First-principles data

Q: What does PBEsol give for SrPt3C in P4mm?
A: The cell volume V (5 atoms) is 79.18 Å³ and the volume per atom is 15.84 Å³.

Task: estimate the rVV10 result for BiInSb2Te6 in Cm.
Answer: unit cell volume 685.7 Å³ and number of atoms in the cell 20

Task: estimate the SevenNet-0 (machine-learned potential) result for Ba2ZrTiO6 in P4mm.
Answer: unit-cell volume 144.7 Å³ and number of formula units Z 1

Task: estimate the r2SCAN result for KCo3O6 in Cmcm.
Answer: unit-cell volume 514.0 Å³, number of atoms in the cell 40 and volume per atom 12.85 Å³

Q: What does PBE give for CdGe2Te3 in P-3m1?
A: The volume of the unit cell (6 atoms) is 164.9 Å³ and the volume per atom is 27.48 Å³.

Q: What does r2SCAN give for La2Si2O7 in C2/m?
A: The cell volume (22 atoms) is 323.4 Å³ and the volume per atom is 14.70 Å³.

Q: What does MACE-MPA-0 (machine-learned potential) give for NiAl (nickel monoaluminide) in R-3m?
A: The conventional cell volume (hexagonal axes, 6 atoms) is 74.73 Å³ and the volume per atom is 12.46 Å³.

Task: estimate the r2SCAN result for MnAl in P4/mmm.
Answer: cell volume (Z = 1) 26.75 Å³ and volume per atom 13.38 Å³

Task: estimate the r2SCAN result for Na2PuF8 in I4/mmm.
Answer: cell volume V (22 atoms) 313.9 Å³

Q: What does SevenNet-l3i5 (machine-learned potential) give for Ge3As4 in I-43d?
A: The cell volume (Z = 4) is 673.3 Å³.

Task: estimate the PBEsol result for ZnAlNO in Pca21.
Answer: unit cell volume (Z = 4) 176.8 Å³

Q: What does MACE-MPA-0 (machine-learned potential) give for NaCdIrH6 in F-43m?
A: The unit cell volume (Z = 4) is 343.3 Å³.

Task: estimate the PET-OMat-S+D3(BJ) (machine-learned potential) result for CdPSeTe2 in C2/m.
Answer: volume of the conventional unit cell 564.0 Å³, number of formula units Z 4 and volume per atom 28.20 Å³

Task: estimate the HSE06 result for SrZnCdF6 in P312.
Answer: unit cell volume 140.3 Å³ and number of formula units Z 1

Task: estimate the PBEsol result for Pd4Zn2AgSn in P4/mmm.
Answer: cell volume (Z = 1) 121.4 Å³

Task: estimate the r²SCAN+rVV10 result for TiSnS3 in P21/c.
Answer: volume of the unit cell 450.6 Å³ and number of atoms in the cell 20

Task: estimate the r²SCAN+rVV10 result for Na3O in P-3m1.
Answer: conventional cell volume 88.12 Å³, number of atoms in the cell 4 and volume per atom 22.03 Å³

Task: estimate the r2SCAN result for Y3NiAlS7 in P63.
Answer: unit-cell volume 488.4 Å³ and number of atoms in the cell 24

Task: estimate the r2SCAN result for Pt3CuAl8 in I4/mmm.
Answer: unit-cell volume (24 atoms) 404.2 Å³

Q: What does LDA give for Ga4Te3S in Cm?
A: The cell volume V is 426.2 Å³, the number of atoms in the cell is 16 and the volume per atom is 26.64 Å³.

Q: What does rev-vdW-DF2 give for α-hafnium nitride iodide?
A: The unit cell volume is 143.2 Å³ and the number of atoms in the cell is 6.

Task: estimate the r2SCAN result for KLuS2 in R-3m.
Answer: volume of the conventional unit cell (hexagonal axes) 296.9 Å³, number of atoms in the cell 12 and volume per atom 24.74 Å³

Task: estimate the r2SCAN result for Al4SiC2 in P3.
Answer: cell volume (Z = 9) 844.2 Å³

Q: What does PET-OMat-S (machine-learned potential) give for Zr6CuP2 in P-62m?
A: The conventional cell volume is 170.2 Å³ and the number of formula units Z is 1.